DFT results

Q: What does PBEsol give for AlTa₂HfC₄ (space group Pmmm)?
A: The unit-cell volume (8 atoms) is 87.42 Å³.

Q: What does HSE06 give for SnCaAg₂Cl₆ (space group R3)?
A: The cell volume V (hexagonal axes, Z = 3) is 817.3 Å³ and the volume per atom is 27.24 Å³.